Computed values

We ran DFT (r2SCAN) on Pb<sub>3</sub>Pt<sub>2</sub>PdLa<sub>3</sub> in P-62m and found that its Bader volume averaged over La sites is 22.2 Å³, its Bader volume averaged over Pd sites is 21.2 Å³, its Bader volume averaged over Pt sites is 28.4 Å³ and its Bader volume averaged over Pb sites is 26.9 Å³.
When a (11-20)-oriented surface of Zn<sub>2</sub>Mg<sub>2</sub>BaGe<sub>2</sub> in R-3m (11.2 Å slab) is calculated with DFT (r2SCAN), the specific surface energy is 0.56 J/m^2.
We ran MACE-MPA-0 (machine-learned potential) on a substitutional Lu impurity at the La site (site 4 of 4) in La<sub>4</sub>Ba<sub>3</sub>O<sub>9</sub> in R3 (1 of 8 replaced) and found that its ΔE<sub>sub</sub> is -0.96 eV.
When Fe3NiB2 in Fmm2 is calculated with vdW-DF, the density of states within about 0.2 eV of the Fermi energy is 0.624 states/eV per atom, the spin polarization P close to the Fermi level is -16.53 % and the largest local spin magnetic moment μ<sub>spin</sub> is 2.134 Bohr magnetons.
We ran hybrid DFT (HSE06) on CrAs<sub>2</sub> in Pnn2 and found that its computed bandgap energy is 0.00 eV.
When a substitutional Li impurity at the Ca site in Ca<sub>2</sub>SiSe<sub>4</sub> in Pnma (4c site (0.23, 0.25, 0.48), most favorable growth conditions for this defect) is calculated with r2SCAN+rVV10 with HSE06 band edges (remark: further charges may be stable), the formation energy with the Fermi level at midgap is -0.08 eV.
When a vacancy of O next to interstitial H in beta-Ga2O3 in C2/m is calculated with hybrid DFT (HSE06) (remark: shallow levels aren't counted), the upper limit of the stable charge-state range is 3 e.
We ran mBJ on La2YIn3S6 in C2/m (remark: doubtful) and found that its conduction-band effective mass is 3.15 m₀.
We ran hybrid DFT (HSE06) on BiBaO<sub>3</sub> in R3 and found that its computed bandgap energy is 2.76 eV.
When VTiBa<sub>2</sub>S<sub>6</sub> in P-3m1 is calculated with hybrid DFT (HSE06), the computed bandgap energy is 1.03 eV.
We ran DFT (r2SCAN) on Rh<sub>5</sub>Ca<sub>2</sub>Si<sub>4</sub> in Fmmm and found that its absorption cross section per unit volume of a small sphere in water from 400 to 700 nm is 22 μm²/μm³ and its absorption cross section per unit volume of a small sphere in water from 700 to 1350 nm is 5.7 μm²/μm³.
We ran HSE06 with spin–orbit coupling on electrons in the conduction band of TiZnBi<sub>2</sub>O<sub>6</sub> in Cm and found that its 300 K Seebeck coefficient when doped to 1e+18 carriers per cubic centimeter is -404 uV/K, its 300 K Seebeck coefficient when doped to 1e+19 carriers per cubic centimeter is -211 uV/K and its 300 K Seebeck coefficient when doped to 1e+20 carriers per cubic centimeter is -65 uV/K.
We ran r2SCAN+rVV10 on GaAgSc<sub>2</sub> in P4/mmm (remark: doubtful) and found that its average Fermi velocity is 3.535 10⁵ m/s.
We ran DFT (r2SCAN) on PtLaSr<sub>2</sub>O<sub>6</sub> in P2<sub>1</sub>/c (evaluated at temperature T = 600 K) and found that its percentage ratio of third-order to harmonic forces under classical thermal sampling is 21, its Γ<sub>4ph</sub> as a percentage of Γ<sub>total</sub> for heat-carrying phonons is 15 and its 100 × κ<sub>C</sub>/(κ<sub>P</sub> + κ<sub>C</sub>) is 35.
We ran HSEsol on Mn6Ga2Al in C2/m and found that its net magnetization is 2.52 μB per atom.
When Mn<sub>2</sub>Ba<sub>4</sub>O<sub>7</sub> in Cmce (evaluated at temperature T = 300 K) is calculated with r2SCAN+U, the median mean free path of heat-carrying phonons is 58 nm, the median v<sub>g</sub> (heat carriers) is 2.6 km s⁻¹ and the median relaxation time of heat-carrying phonons is 17 ps.